With DFT-PBEsol, we obtain for InGaAl2Sb4 (space group Amm2) a unit cell volume of 485.0 Å³, a number of formula units Z of 2 and a volume per atom of 30.31 Å³. Calculations on Cs<sub>8</sub>Mo<sub>3</sub>O<sub>16</sub>As (space group No. 4) with r2SCAN+U yield a unit-cell volume (Z = 2) of 1293 Å³. Calculations on V<sub>4</sub>C<sub>2</sub>AsSe (space group No. 187) with r2SCAN+SOC yield a volume of the conventional unit cell of 95.76 Å³, a number of formula units Z of 1 and a volume per atom of 11.97 Å³. Calculations on MoVS4 (space group R3m) with rev-vdW-DF2 yield a volume of the unit cell (hexagonal axes) of 311.3 Å³ and a number of atoms in the cell of 18. Calculations on NdTa<sub>2</sub>O<sub>6</sub> (neodymium tantalum oxide) (space group No. 51) with DFT-r2SCAN yield a unit cell volume (18 atoms) of 245.0 Å³ and a volume per atom of 13.61 Å³. Calculations on the Ca-La-Mg compound CaLa<sub>2</sub>Mg<sub>6</sub> (space group No. 191) with DFT-r2SCAN yield a volume of the unit cell (9 atoms) of 258.0 Å³ and a volume per atom of 28.67 Å³. With r2SCAN+U+rVV10, we obtain for FeCsGeO<sub>4</sub> (space group No. 173) a unit cell volume of 249.8 Å³ and a number of formula units Z of 2. Calculations on Sn2SiO6 (space group P42/mnm) with r2SCAN+rVV10 yield a conventional cell volume (Z = 2) of 188.1 Å³. Calculations on Ta<sub>3</sub>C<sub>2</sub>N (space group No. 194) with DFT-PBE yield a unit-cell volume of 133.4 Å³ and a number of atoms in the cell of 12. With DFT-PBE, we obtain for BeCO<sub>3</sub> (space group No. 174) a cell volume V of 101.9 Å³ and a number of atoms in the cell of 5. With PET-OMat-S+D3(BJ) (machine-learned potential), we obtain for Pt<sub>3</sub>CdO<sub>6</sub> (platinum cadmium oxide) (space group No. 65) a volume of the conventional unit cell (20 atoms) of 237.9 Å³. With r2SCAN+rVV10, we obtain for Cs<sub>4</sub>KBr<sub>5</sub> (cesium potassium bromide) (space group No. 38) a volume of the unit cell of 761.6 Å³ and a number of formula units Z of 2. Calculations on HfTe (space group Pnma) with SevenNet-l3i5 (machine-learned potential) yield a unit cell volume (Z = 4) of 192.7 Å³. Calculations on OsO<sub>4</sub> (osmium oxide) (space group No. 15) with vdW-DF3-opt2 yield a unit-cell volume (Z = 4) of 312.4 Å³. With PBEsol+D4, we obtain for Ga2NP (space group P-4m2) a cell volume (Z = 2) of 119.9 Å³. Calculations on IrAsCl₂ (space group P3m1, No. 156) with r2SCAN+rVV10 yield a unit cell volume (4 atoms) of 87.16 Å³ and a volume per atom of 21.79 Å³.